First-principles data

When PbAlPuO6 (No. 163) is calculated with r2SCAN, the energy above hull is 130 meV/atom, the cohesive energy is 5.27 eV/atom, the density is 7.51 g/cm³ and the formation energy with spin-orbit coupling is -2.338 eV/atom.
We ran EAM (force field) on TiW4 (No. 87) and found that its lowest optical phonon at the zone centre (negative if imaginary) is 127.4 cm⁻¹.
We ran r2SCAN on Mg2Ir2Ga3 (No. 12) and found that its computed band gap with spin-orbit coupling is 0.00 eV.
When Ta2SnS4Se2 (No. 156) (-1.2% biaxial strain in the (0001) plane) is calculated with r²SCAN+D3(BJ), the strain normal to the (0001) plane is 0.261 %.
When a (1-20)-oriented surface of Ca17AuMo5ReO36 (No. 1) is calculated with r2SCAN (remark: may be polar), the surface energy is 0.9 J/m².
When Hf5VSi4 (No. 83) is calculated with r2SCAN, the shear modulus is 110 GPa, the Young's modulus is 266 GPa, the Poisson ratio is 0.21, the density is 10.2 g/cm³, the hydrostatic bulk modulus is 151 GPa and the universal anisotropy index is 0.25.
When Cs4B6Sb11 (No. 146) is calculated with r2SCAN, the free path beyond which half of the heat is carried at 300 K by the Boltzmann equation in r2SCAN is 20.6 nm and the share of the heat-carrying phonons' scattering that is by four-phonon collisions at 300 K by the Boltzmann equation in r2SCAN is 8.0 %.
We ran r²SCAN+SOC on digallium tritelluride (No. 44) (remark: The undoped crystal's own electrons and holes change the coefficient by 10 μV/K or more up to 10¹⁸ per cm³ at 600 K and up to 10¹⁹ at 900 K, and the second set's often at heavier doping and lower temperature too. Those values, of which some even have their sign reversed, hang on the gap, and on giving electrons and holes the same relaxation time. r2SCAN usually makes a gap too narrow. HSE06 gives these bands a gap of 0.92 eV) and found that its undoped Seebeck coefficient (a, 300 K) is -16 μV/K, its undoped Seebeck coefficient (a, 600 K) is -12 μV/K, its undoped Seebeck coefficient (a, 900 K) is -6 μV/K, its undoped Seebeck coefficient (b, 300 K) is -980 μV/K, its undoped Seebeck coefficient (b, 600 K) is -632 μV/K and its undoped Seebeck coefficient (b, 900 K) is -517 μV/K.
We ran r2SCAN on La3Rh4P4 (No. 71) and found that its nearest neighbours (Rh–P) is 2.37 Å and its nearest neighbours (La–P) is 3.11 Å.
When Er_La in rhombohedral perovskite lanthanum gallate (1 in 6) is calculated with PBEsol, the lattice constant a is 5.505 Å, the lattice constant c is 13.20 Å, the mean distance from the doped site to its 3 nearest neighbours is 2.246 Å and the change in volume per atom is -1.167 %.
When Pb_Hg in α-mercuric sulfide (1 in 12) is calculated with HSE06 (remark: doubtful: it includes the strain energy of another functional's geometry), the substitution energy is -0.2 eV.
We ran SevenNet-0 (machine-learned potential) on La4GeAsSe2 (No. 74) (Imma order with 46% unlike pairs) and found that its volume is 30 Å³ per atom.
We ran r²SCAN with HSE06 band edges on N on As's site in CaGa2As2 (P63/mmc) (in the growth that favours it most) (remark: further charges may be stable) and found that its formation energy with Fermi level at valence band top (charge 0) is 1.60 eV and its formation energy with Fermi level at valence band top (charge -2) is 2.32 eV.
When Ta2MnRh (No. 123) is calculated with r2SCAN, the states at Fermi level with spin-orbit coupling is 0.62 per eV per atom and the cohesive energy with spin-orbit coupling is 6.11 eV/atom.
When hole-type charge carriers in In2TeS2 (No. 109) is calculated with r²SCAN+SOC, the Seebeck coefficient at 600 K (doping 1e+18 per cm³) is 745 μV/K, the Seebeck coefficient at 600 K (doping 1e+19 per cm³) is 547 μV/K, the Seebeck coefficient at 600 K (doping 1e+20 per cm³) is 350 μV/K and the Seebeck coefficient at 600 K (doping 1e+21 per cm³) is 161 μV/K.
When a (001)-oriented surface of FeNiRh4Al2 (No. 123) (NiAl termination above 2 Rh) is calculated with r2SCAN, the work function is 3.9 eV.
When L12 ZrRh3 (No. 221) is calculated with r2SCAN, the plasma frequency is 6.07 eV, the rms Fermi velocity is 5.10 ×10⁵ m/s and the resistivity times mean free path is 7.37 ×10⁻¹⁶ Ω m².
We ran r2SCAN on LiBr·H2O (Cmcm) and found that its mean electron effective mass is 0.40 electron masses.
We ran r2SCAN on a (010)-oriented surface of MgB2C2 (No. 58) (a half-occupied layer of Mg termination above BC) and found that its empty surface states below conduction bottom is 1.47 eV and its tensile surface stress averaged over directions is 0.7 N/m.
When Pm-3n V3Sn(110) on Pm-3m ZrIr3(110) is calculated with r²SCAN+rVV10, the work of separation is 7.21 J/m², the shortest distance across is 2.31 Å and the contact potential is -0.900 eV.
We ran HSEsol on TlPbBr3 (Cmcm) and found that its static dielectric constant is 22.
We ran r2SCAN on Mg2Pt5Sb (No. 55) and found that its colour CIELAB (L*) is 85, its colour CIELAB (a*) is -1, its colour CIELAB (b*) is 6 and its colour CIELAB (C*) is 6.
We ran r2SCAN on ZnMnN (No. 160) and found that its permittivity at 633 nm (ε1) is 5.2 and its permittivity at 633 nm (ε2) is 16.
We ran r2SCAN on Ba4SrCa8 (No. 166) and found that its bulk over shear modulus is 1.80, its longitudinal sound speed is 3.07 km/s, its transverse sound speed is 1.74 km/s, its mean sound speed is 1.93 km/s, its Debye temperature is 156 K and its minimum lattice thermal conductivity is 0.27 W/(m K).